## Ti6Pt5Ga (space group C2/m)
r²SCAN results
density of electronic states at ε_F: 0.59 per eV per atom

## monoclinic ScZr5P6 (space group #12)
r²SCAN results
density of electronic states at ε_F: 0.41 per eV per atom

## tetragonal Sc2FeAu (space group #123)
r²SCAN results
density of electronic states at ε_F: 0.91 per eV per atom

## BaCaZn2In2 (space group P-3m1)
r²SCAN results
density of electronic states at ε_F: 0.36 per eV per atom

## tetragonal MgAu4 (space group #87)
r²SCAN results
density of electronic states at ε_F: 0.27 per eV per atom

## tetragonal LaCu3Si (space group #107)
r²SCAN results
density of electronic states at ε_F: 0.60 per eV per atom

## rhombohedral CaTi4Se8 (space group #166)
r²SCAN results
density of electronic states at ε_F: 0.52 per eV per atom

## orthorhombic TaPd5Pt2 (space group #55)
r²SCAN results
density of electronic states at ε_F: 0.65 per eV per atom

## orthorhombic YPdGe2 (space group #63)
r²SCAN results
density of electronic states at ε_F: 0.30 per eV per atom

## triclinic Ta2NbMn9 (space group #1)
r²SCAN results
density of electronic states at ε_F: 0.77 per eV per atom

## TiCu4ZnGa2 (space group P4/mmm)
r²SCAN results
density of electronic states at ε_F: 0.32 per eV per atom

## orthorhombic Mg3Au2In (space group #26)
r²SCAN results
density of electronic states at ε_F: 0.27 per eV per atom

## monoclinic Y6PtTe3Se2 (space group #12)
r²SCAN+rVV10 results
density of electronic states at ε_F: 0.45 per eV per atom

## orthorhombic LaZn2AlSi (space group #44)
r²SCAN results
density of electronic states at ε_F: 0.24 per eV per atom

## BaCu2BiSb (space group P4/nmm)
r²SCAN+rVV10 results
density of electronic states at ε_F: 0.31 per eV per atom

## orthorhombic Sr4Pt3Ag (space group #25)
r²SCAN results
density of electronic states at ε_F: 0.27 per eV per atom